CuHgInTe$_{3}$ (Cm, no. 8) / r²SCAN+rVV10 / vibrational free energy (50 K): 17 meV/atom / vibrational free energy (100 K): 9 meV/atom / vibrational free energy (200 K): -23 meV/atom / vibrational free energy (298 K): -66 meV/atom / vibrational free energy (600 K): -242 meV/atom / vibrational free energy (1000 K): -537 meV/atom
LaAu$_{2}$(SO$_{4}$)$_{4}$ (C2/m, no. 12) / r2SCAN / vibrational free energy (50 K): 91 meV/atom / vibrational free energy (100 K): 89 meV/atom / vibrational free energy (200 K): 78 meV/atom / vibrational free energy (298 K): 62 meV/atom / vibrational free energy (600 K): -20 meV/atom / vibrational free energy (1000 K): -180 meV/atom
ZnBeS2 (P3m1) / r2SCAN / vibrational free energy (50 K): 55 meV/atom / vibrational free energy (100 K): 53 meV/atom / vibrational free energy (200 K): 42 meV/atom / vibrational free energy (298 K): 23 meV/atom / vibrational free energy (600 K): -73 meV/atom / vibrational free energy (1000 K): -258 meV/atom
CdMoTeO6 (P-421m) / r²SCAN+rVV10 / vibrational free energy (50 K): 64 meV/atom / vibrational free energy (100 K): 62 meV/atom / vibrational free energy (200 K): 49 meV/atom / vibrational free energy (298 K): 29 meV/atom / vibrational free energy (600 K): -70 meV/atom / vibrational free energy (1000 K): -255 meV/atom
Mn3AlTe6 (Pm) / r²SCAN+rVV10 / vibrational free energy (50 K): 22 meV/atom / vibrational free energy (100 K): 15 meV/atom / vibrational free energy (200 K): -12 meV/atom / vibrational free energy (298 K): -50 meV/atom / vibrational free energy (600 K): -212 meV/atom / vibrational free energy (1000 K): -487 meV/atom
MgB$_{2}$C$_{2}$ (Cmce, no. 64) / r2SCAN / vibrational free energy (50 K): 124 meV/atom / vibrational free energy (100 K): 123 meV/atom / vibrational free energy (200 K): 120 meV/atom / vibrational free energy (298 K): 113 meV/atom / vibrational free energy (600 K): 66 meV/atom / vibrational free energy (1000 K): -43 meV/atom
Ba3ZnIr2O9 (P63/mmc) / r2SCAN / vibrational free energy (50 K): 52 meV/atom / vibrational free energy (100 K): 49 meV/atom / vibrational free energy (200 K): 36 meV/atom / vibrational free energy (298 K): 14 meV/atom / vibrational free energy (600 K): -93 meV/atom / vibrational free energy (1000 K): -292 meV/atom
stannite-type Cu$_{2}$ZnSiSe$_{4}$ / r2SCAN / vibrational free energy (50 K): 31 meV/atom / vibrational free energy (100 K): 27 meV/atom / vibrational free energy (200 K): 7 meV/atom / vibrational free energy (298 K): -24 meV/atom / vibrational free energy (600 K): -162 meV/atom / vibrational free energy (1000 K): -404 meV/atom
Ag$_{7}$ScF$_{12}$ (R$\bar{3}$, no. 148) / r2SCAN / vibrational free energy (50 K): 31 meV/atom / vibrational free energy (100 K): 26 meV/atom / vibrational free energy (200 K): 3 meV/atom / vibrational free energy (298 K): -29 meV/atom / vibrational free energy (600 K): -172 meV/atom / vibrational free energy (1000 K): -421 meV/atom
Mn$_{3}$Ir (P6$_{3}$/mmc, no. 194) / r2SCAN / vibrational free energy (50 K): 31 meV/atom / vibrational free energy (100 K): 28 meV/atom / vibrational free energy (200 K): 10 meV/atom / vibrational free energy (298 K): -18 meV/atom / vibrational free energy (600 K): -149 meV/atom / vibrational free energy (1000 K): -381 meV/atom
Na$_{2}$Mo$_{2}$O$_{7}$ (Cmce, no. 64) / r2SCAN / vibrational free energy (50 K): 67 meV/atom / vibrational free energy (100 K): 65 meV/atom / vibrational free energy (200 K): 54 meV/atom / vibrational free energy (298 K): 34 meV/atom / vibrational free energy (600 K): -60 meV/atom / vibrational free energy (1000 K): -241 meV/atom
LiNdP$_{4}$O$_{12}$ (C2/c, no. 15) / r2SCAN / vibrational free energy (50 K): 98 meV/atom / vibrational free energy (100 K): 97 meV/atom / vibrational free energy (200 K): 89 meV/atom / vibrational free energy (298 K): 76 meV/atom / vibrational free energy (600 K): 6 meV/atom / vibrational free energy (1000 K): -138 meV/atom
KV$_{5}$Se$_{8}$ (Cm, no. 8) / r2SCAN / vibrational free energy (50 K): 30 meV/atom / vibrational free energy (100 K): 26 meV/atom / vibrational free energy (200 K): 6 meV/atom / vibrational free energy (298 K): -24 meV/atom / vibrational free energy (600 K): -160 meV/atom / vibrational free energy (1000 K): -400 meV/atom
RbNbO$_{3}$ (P4mm, no. 99) / r2SCAN / vibrational free energy (50 K): 58 meV/atom / vibrational free energy (100 K): 56 meV/atom / vibrational free energy (200 K): 42 meV/atom / vibrational free energy (298 K): 21 meV/atom / vibrational free energy (600 K): -83 meV/atom / vibrational free energy (1000 K): -277 meV/atom
C$_{10}$H$_{16}$O$_{4}$S$_{2}$ (P$\bar{1}$, no. 2) / r²SCAN+rVV10 / vibrational free energy (50 K): 220 meV/atom / vibrational free energy (100 K): 219 meV/atom / vibrational free energy (200 K): 213 meV/atom / vibrational free energy (298 K): 204 meV/atom / vibrational free energy (600 K): 159 meV/atom / vibrational free energy (1000 K): 64 meV/atom
Sb2OSe2 (C2/m) / r²SCAN+rVV10 / vibrational free energy (50 K): 32 meV/atom / vibrational free energy (100 K): 27 meV/atom / vibrational free energy (298 K): -30 meV/atom / vibrational free energy (600 K): -175 meV/atom / vibrational free energy (1000 K): -426 meV/atom